Calculated properties

r2SCAN+U predicts that Li3MnV4O12 in P1 has a nearest neighbours (V–O) of 1.64 Å, a nearest neighbours (Li–O) of 1.93 Å and a nearest neighbours (Mn–O) of 2.10 Å.